| crystal | space group | experiment | functional | result |
|---|---|---|---|---|
| Co$_{8}$H$_{3}$ | Pbam | - | r²SCAN | ρ 8.67 g/cm³; E$_{hull}$ (compound itself excluded from the hull) 58 meV per atom; E$_{coh}$ 4.02 eV/atom; D(E$_{F}$) 0.54 per eV per atom |
| high-temperature cubic rubidium perchlorate | - | RbClO4 (Pnma): density = 3.01 g/cm³ | r²SCAN | ρ 2.78 g/cm³; E$_{hull}$ (compound itself excluded from the hull) 53 meV per atom; E$_{coh}$ 2.94 eV/atom |
| Mn$_{3}$As$_{2}$ | P$\bar{3}$m1 | - | r²SCAN+rVV10 | ρ 5.72 g/cm³; E$_{hull}$ (compound itself excluded from the hull) 11 meV per atom; E$_{coh}$ 3.70 eV/atom |
| Cs$_{2}$NiPdCl$_{6}$ | Fm$\bar{3}$m | - | r²SCAN+U+rVV10 | ρ 4.37 g/cm³; E$_{hull}$ (compound itself excluded from the hull) 60 meV per atom |